r²SCAN run on Mg6NPSb2 (#225) finished: per-atom electron population of the occupied Sb(5s) states = 1.8, occupied Sb 5s band center relative to the valence band maximum = -8.74 eV, per-atom electron population of the occupied Sb(5p) states = 4.9, occupied Sb 5p band center relative to the valence band maximum = -1.82 eV, per-atom electron population of the occupied P(3p) states = 5.0, occupied P 3p band center relative to the valence band maximum = -2.86 eV
HSE06 run on AlBa3HO4 (#62) finished: high-frequency dielectric constant = 3.55, refractive index = 1.88, double refraction = 0.025, sub-gap reflectivity R = 0.094, optical polarizability = 17.0 Å³ per formula unit